{"compound": "BaYInO4", "space_group": "P21/c, no. 14", "method": "DFT-r2SCAN", "phonon entropy at 50 K [J/(mol K)]": 15.4, "phonon entropy at 100 K [J/(mol K)]": 50.4, "phonon entropy at 200 K [J/(mol K)]": 120.4, "phonon entropy at 298 K [J/(mol K)]": 175.0, "phonon entropy at 600 K [J/(mol K)]": 285.6, "phonon entropy at 1000 K [J/(mol K)]": 372.4}
{"compound": "PtPd2Mg", "space_group": "P4/mmm", "method": "DFT-PBEsol", "frequency of the lowest Γ-point optical mode (negative values denote imaginary frequencies) [cm^-1]": 129.6, "average linear CTE at 300 K [×10⁻⁶ K⁻¹]": 11.09, "macroscopic Grüneisen parameter at 300 K": 2.110, "heat capacity at constant pressure (300 K) [J/(mol K)]": 98.60, "S(298.15 K) [J/(mol K)]": 139.56}
{"compound": "Hf2Si", "space_group": "I4/mcm, no. 140", "method": "DFT-r2SCAN", "gravimetric heat capacity (T = 300 K) [J/(g K)]": 0.182, "electronic contribution to the heat capacity [J/(mol K)]": 0.9}
{"compound": "Nb2W", "space_group": "C2/m", "method": "PBEsol+DMFT", "Sommerfeld coefficient γ [mJ/(mol K²)]": 7.359}
{"compound": "Pb3TaTi2O9", "space_group": "P-3m1", "method": "PBEsol+DMFT", "Sommerfeld coefficient γ [mJ/(mol K²)]": 13.67}
{"compound": "Ti8Ir2Ga", "space_group": "C2/m, no. 12", "method": "DFT-r2SCAN", "ΔE_hull [meV atom⁻¹]": 57, "cohesive energy per atom [eV atom⁻¹]": 5.48, "DOS(EF) [per eV per atom]": 0.65, "bare Sommerfeld coefficient [mJ/(mol K²)]": 16.8, "mass per unit volume [g/cm3]": 7.97, "E_form (SOC) [eV atom⁻¹]": -0.514}
{"compound": "Au5GaAl", "space_group": "Imma, no. 74", "method": "DFT-r2SCAN", "ΔE_hull [meV atom⁻¹]": 66, "cohesive energy per atom [eV atom⁻¹]": 3.51, "DOS(EF) [per eV per atom]": 0.33, "bare Sommerfeld coefficient [mJ/(mol K²)]": 5.39, "mass per unit volume [g/cm3]": 13.82, "E_form (SOC) [eV atom⁻¹]": -0.159}
{"compound": "Ba7In13", "space_group": "P-3m1, no. 164", "method": "DFT-r2SCAN", "ΔE_hull [meV atom⁻¹]": 57, "cohesive energy per atom [eV atom⁻¹]": 2.86, "DOS(EF) [per eV per atom]": 0.48, "bare Sommerfeld coefficient [mJ/(mol K²)]": 22.8, "mass per unit volume [g/cm3]": 6.30}
{"compound": "CaPtIrO6", "space_group": "P-31c, no. 163", "method": "DFT-r2SCAN", "phonon entropy at 50 K [J/(mol K)]": 13.5, "phonon entropy at 100 K [J/(mol K)]": 43.2, "phonon entropy at 200 K [J/(mol K)]": 109.8, "phonon entropy at 298 K [J/(mol K)]": 168.3, "phonon entropy at 600 K [J/(mol K)]": 301.5, "phonon entropy at 1000 K [J/(mol K)]": 410.4}
{"compound": "Sc2W4Ga3C3", "space_group": "C2/c, no. 15", "method": "DFT-r2SCAN", "ΔE_hull [meV atom⁻¹]": 28, "cohesive energy per atom [eV atom⁻¹]": 6.30, "DOS(EF) [per eV per atom]": 0.42, "bare Sommerfeld coefficient [mJ/(mol K²)]": 11.8, "mass per unit volume [g/cm3]": 10.59, "E_form (SOC) [eV atom⁻¹]": -0.343}
{"compound": "Ca2CuP2", "space_group": "C2/m, no. 12", "method": "DFT-r2SCAN", "ΔE_hull [meV atom⁻¹]": 75, "cohesive energy per atom [eV atom⁻¹]": 4.00, "DOS(EF) [per eV per atom]": 0.07, "bare Sommerfeld coefficient [mJ/(mol K²)]": 0.85, "mass per unit volume [g/cm3]": 3.39}
{"compound": "Sr6CaZr(BO3)6", "space_group": "R-3, no. 148", "method": "harmonic phonons in HSE06 (as a correction to r²SCAN's)", "phonon entropy at 298 K calculated with the HSE06 hybrid functional [J/(mol K)]": 640, "isochoric phonon heat capacity at 298 K (harmonic, HSE06 hybrid functional) [J/(mol K)]": 547, "first phononic band gap edge ratio ω_top/ω_bottom from HSE06 (1 when there is no gap)": 1.03, "ω_max(Γ) (HSE06, no LO-TO splitting) [cm^-1]": 1383, "frequency of the most unstable phonon mode in HSE06 (negative, or 0 if all modes are stable) [cm^-1]": 0, "lowest zone-center optical phonon frequency (HSE06, imaginary shown as negative) [cm^-1]": 60}
{"compound": "BCH glass (atomic ratio B:C:H = 35:56:9, ρ = 2.450 g/cm³)", "method": "r²SCAN+rVV10", "remark": "a learned potential made the glass", "phonon entropy Sph (T = 300 K) [k_B per atom]": 0.678, "ZPVE [meV atom⁻¹]": 159}
{"compound": "K3CeTa2O9", "space_group": "P-3m1, no. 164", "method": "DFT-r2SCAN", "ΔE_hull [meV atom⁻¹]": 79, "cohesive energy per atom [eV atom⁻¹]": 5.99, "DOS(EF) [per eV per atom]": 0.35, "bare Sommerfeld coefficient [mJ/(mol K²)]": 12.3, "mass per unit volume [g/cm3]": 5.92, "E_form (SOC) [eV atom⁻¹]": -2.791}
{"compound": "La8CoCu2", "space_group": "C2/m, no. 12", "method": "DFT-r2SCAN", "ΔE_hull [meV atom⁻¹]": 53, "cohesive energy per atom [eV atom⁻¹]": 4.03, "DOS(EF) [per eV per atom]": 0.98, "bare Sommerfeld coefficient [mJ/(mol K²)]": 25.5, "mass per unit volume [g/cm3]": 6.26}
{"compound": "Cu2Sb2S5", "space_group": "C2/m, no. 12", "method": "r²SCAN+rVV10", "ΔE_hull [meV atom⁻¹]": 103, "cohesive energy per atom [eV atom⁻¹]": 3.46, "DOS(EF) [per eV per atom]": 0.55, "bare Sommerfeld coefficient [mJ/(mol K²)]": 11.70, "mass per unit volume [g/cm3]": 4.53, "E_form (SOC) [eV atom⁻¹]": -0.207}
{"compound": "RhPtAgAl", "space_group": "F-43m, no. 216", "system": "at 5 gigapascals", "method": "PBEsol+DMFT", "Sommerfeld coefficient γ [mJ/(mol K²)]": 5.280}
{"compound": "Sr2Mn2OSe2F2", "space_group": "I4/mmm, no. 139", "method": "DFT-r2SCAN", "phonon entropy at 50 K [J/(mol K)]": 32.4, "phonon entropy at 100 K [J/(mol K)]": 101.7, "phonon entropy at 200 K [J/(mol K)]": 216.9, "phonon entropy at 298 K [J/(mol K)]": 297.0, "phonon entropy at 600 K [J/(mol K)]": 447.3, "phonon entropy at 1000 K [J/(mol K)]": 559.8}
{"compound": "V5As3", "space_group": "I4/mcm", "method": "DFT-r2SCAN", "ΔE_hull [meV atom⁻¹]": 99, "cohesive energy per atom [eV atom⁻¹]": 4.50, "DOS(EF) [per eV per atom]": 0.65, "bare Sommerfeld coefficient [mJ/(mol K²)]": 12.32, "mass per unit volume [g/cm3]": 7.17}
{"compound": "Hf3TiC4", "space_group": "Pmmm", "method": "DFT-PBEsol", "frequency of the lowest Γ-point optical mode (negative values denote imaginary frequencies) [cm^-1]": 145.2, "average linear CTE at 300 K [×10⁻⁶ K⁻¹]": 5.612, "macroscopic Grüneisen parameter at 300 K": 1.624, "heat capacity at constant pressure (300 K) [J/(mol K)]": 149.76, "S(298.15 K) [J/(mol K)]": 144.32}
{"compound": "Zr2FeRh", "space_group": "P4/mmm, no. 123", "method": "PBEsol+DMFT", "Sommerfeld coefficient γ [mJ/(mol K²)]": 18.612}
{"compound": "WCo2B4", "space_group": "Immm, no. 71", "method": "DFT-r2SCAN", "ΔE_hull [meV atom⁻¹]": 36, "cohesive energy per atom [eV atom⁻¹]": 6.31, "DOS(EF) [per eV per atom]": 0.22, "bare Sommerfeld coefficient [mJ/(mol K²)]": 3.71, "mass per unit volume [g/cm3]": 10.07, "E_form (SOC) [eV atom⁻¹]": -0.275}
{"compound": "La3FeC3", "space_group": "Cmcm, no. 63", "system": "(010) surface, 10.6 Å thick", "method": "PBEsol+DMFT", "Sommerfeld coefficient γ [mJ/(mol K²)]": 27.531}
{"compound": "HoAsSe", "space_group": "Pnma, no. 62", "method": "DFT-r2SCAN", "phonon entropy at 50 K [J/(mol K)]": 11.7, "phonon entropy at 100 K [J/(mol K)]": 40.2, "phonon entropy at 200 K [J/(mol K)]": 83.7, "phonon entropy at 298 K [J/(mol K)]": 111.9, "phonon entropy at 600 K [J/(mol K)]": 163.2, "phonon entropy at 1000 K [J/(mol K)]": 201.3}